formula & space group & method & result \\
\hline
W & P63/mmc & PBEsol & unit cell volume 32.13 Å³; number of atoms in the cell 2; volume per atom 16.06 Å³ \\
Ca2Au4Zn3Ga & P-4m2 & r2SCAN & conventional cell volume 200.2 Å³; number of atoms in the cell 10 \\
Li$_4$MnCo$_3$O$_8$ & No. 166 & PBE & volume of the conventional unit cell (hexagonal axes, 48 atoms) 399.7 Å³ \\
ScVO$_3$ & No. 186 & r²SCAN+U+rVV10 & unit-cell volume 112.3 Å³; number of formula units Z 2; volume per atom 11.23 Å³ \\
Sn3SiC4 & P-43m & LAK & volume of the conventional unit cell 118.4 Å³; number of formula units Z 1; volume per atom 14.80 Å³ \\
BOBr & No. 176 & r2SCAN & cell volume V 395.8 Å³; number of atoms in the cell 18 \\
Pr3Sm2Ge3 & P4/m & r2SCAN & conventional cell volume (32 atoms) 879.0 Å³ \\
C$_{12}$H$_{19}$Cl$_3$O$_2$ & No. 4 & r²SCAN+rVV10 & unit cell volume (72 atoms) 685.4 Å³; volume per atom 9.520 Å³ \\